DFT results

According to HSE06+D3(BJ), C2H4S2 (Pna2_1) has a unit-cell volume of 441.8 Å³ and a number of atoms in the cell of 32.
According to r2SCAN+rVV10, Pb6HBr13 (C2/m) has a unit-cell volume of 1232 Å³ and a number of formula units Z of 2.
According to r2SCAN, Ag2PS3 (Imm2) has a conventional cell volume of 256.4 Å³ and a number of atoms in the cell of 12.
According to r2SCAN, LiMg5Ga3 (P6_3/mcm) has a conventional cell volume of 345.6 Å³ and a number of atoms in the cell of 18.
According to PBE+U, Rb4Co2O5 (C2/c) has a cell volume V of 894.5 Å³ and a number of formula units Z of 4.
At the r2SCAN level, Tm2PdPtP2 (P-4m2) shows a unit-cell volume of 119.9 Å³ and a number of formula units Z of 1.
At the PBEsol level, Ti3Mo5 (Amm2) shows a cell volume of 246.4 Å³ and a number of formula units Z of 2.
At the LDA level, CsCl-type InLa shows a unit cell volume (Z = 1) of 58.00 Å³ and a volume per atom of 29.00 Å³.
According to LDA, RbKTl2Br4 (P2/m) has a cell volume V of 273.3 Å³ and a number of atoms in the cell of 8.
At the r2SCAN level, Fr2YAcS4 (R-3m) shows a cell volume (hexagonal axes, Z = 3) of 796.1 Å³.
According to PBEsol, MgTaO3 (Pm-3m) has a unit cell volume of 62.39 Å³ and a number of formula units Z of 1.
At the PBE level, Hg2ZnTe3 (C2) shows a unit cell volume of 382.2 Å³, a number of atoms in the cell of 12 and a volume per atom of 31.85 Å³.